formula & space group & theory & result \\
\hline
Hf2CSn MAX phase & P63/mmc & SCAN & volume of the conventional unit cell 135.7 Å³; number of atoms in the cell 8 \\
YTaAl & P4/nmm & MACE-MPA-0 (machine-learned potential) & volume of the conventional unit cell 134.2 Å³; number of atoms in the cell 6 \\
Ga3P2As & P3m1 & PET-OMat-S (machine-learned potential) & volume of the conventional unit cell (Z = 1) 130.9 Å³ \\
defect chalcopyrite CdGa2Te4 & - & HSEsol & volume of the conventional unit cell 440.2 Å³; number of atoms in the cell 14; volume per atom 31.44 Å³ \\
zincblende SiGe & - & MACE-MPA-0 (machine-learned potential) & volume of the conventional unit cell 173.6 Å³; number of atoms in the cell 8 \\
CdCrRh2 & P4/mmm & r2SCAN-L & volume of the conventional unit cell (4 atoms) 58.72 Å³ \\
EuSnP & P4/nmm & r2SCAN meta-GGA & volume of the conventional unit cell (Z = 2) 159.1 Å³; volume per atom 26.51 Å³ \\
NbFePt2 & P4/mmm & r2SCAN+rVV10 & volume of the conventional unit cell 58.95 Å³; number of formula units Z 1 \\
UPdAs2 & P4/nmm & PET-OMat-S (machine-learned potential) & volume of the conventional unit cell 151.8 Å³; number of formula units Z 2 \\
Zr2PdZn & Fm-3m & PET-MAD-S 1.6 (machine-learned potential) & volume of the conventional unit cell (Z = 4) 295.5 Å³ \\
Ta2Cu2C & R-3m & BEEF-vdW & volume of the conventional unit cell (hexagonal axes) 210.1 Å³; number of atoms in the cell 15; volume per atom 14.01 Å³ \\
Hf4Sn2Bi3Sb3 & Fmm2 & r2SCAN meta-GGA & volume of the conventional unit cell 1199 Å³; number of atoms in the cell 48 \\
Nb7Ni6 & R-3m & RPBE & volume of the conventional unit cell (hexagonal axes) 578.3 Å³; number of atoms in the cell 39; volume per atom 14.83 Å³ \\
CoPd2Be3 & P-3m1 & r2SCAN meta-GGA & volume of the conventional unit cell 62.04 Å³; number of atoms in the cell 6 \\
Sc2Rh3In & P-3m1 & r2SCAN meta-GGA & volume of the conventional unit cell 196.9 Å³; number of atoms in the cell 12; volume per atom 16.41 Å³ \\
CdPtNiPb & F-43m & r2SCAN meta-GGA & volume of the conventional unit cell (Z = 4) 280.8 Å³; volume per atom 17.55 Å³ \\
ZrW2MoSi4 & C2/m & PET-OMat-S (machine-learned potential) & volume of the conventional unit cell 251.2 Å³; number of formula units Z 2 \\
Rb3SbS3 & P213 & r2SCAN meta-GGA & volume of the conventional unit cell (28 atoms) 968.2 Å³ \\
rocksalt CaS & Fm-3m & HSE06+D3 & volume of the conventional unit cell (8 atoms) 176.3 Å³; volume per atom 22.04 Å³ \\
KTaN2 & I-42d & PET-MAD-S 1.6 (machine-learned potential) & volume of the conventional unit cell (Z = 4) 295.6 Å³ \\
Cu2VTeS3 & Cm & r2SCAN+D3(BJ) & volume of the conventional unit cell (Z = 2) 304.6 Å³ \\
rhombohedral Ni3Se2 & R32 & DFT-LDA & volume of the conventional unit cell (hexagonal axes, 15 atoms) 211.1 Å³ \\
BaSnAs2 & I-42d & r2SCAN+rVV10 & volume of the conventional unit cell 497.9 Å³; number of atoms in the cell 16; volume per atom 31.12 Å³ \\
LaSbRu2O6 & R32 & CHGNet 0.3.0 (machine-learned potential) & volume of the conventional unit cell (hexagonal axes) 371.2 Å³; number of formula units Z 3 \\
Ti3AuC & P21/m & r2SCAN meta-GGA & volume of the conventional unit cell 144.6 Å³; number of atoms in the cell 10; volume per atom 14.46 Å³ \\
A15 Nb3In & - & DFT (PBEsol) & volume of the conventional unit cell 145.4 Å³; number of formula units Z 2; volume per atom 18.18 Å³ \\
TiNiAg & I4mm & SCAN+rVV10 & volume of the conventional unit cell (6 atoms) 85.24 Å³; volume per atom 14.21 Å³ \\
1T-TiSe2 & - & r2SCAN+D3(BJ) & volume of the conventional unit cell (3 atoms) 65.30 Å³ \\
Ag2TaNbS6 & Pmc21 & DFT (PBE) & volume of the conventional unit cell 464.6 Å³; number of atoms in the cell 20 \\
NaCl-type NaI & - & revTPSS & volume of the conventional unit cell (8 atoms) 274.4 Å³ \\
Na2CdSnSSe3 & Cm & HSE06 hybrid DFT & volume of the conventional unit cell (16 atoms) 475.8 Å³ \\
Nowotny–Juza LiZnP & - & LAK & volume of the conventional unit cell (12 atoms) 191.8 Å³; volume per atom 15.98 Å³ \\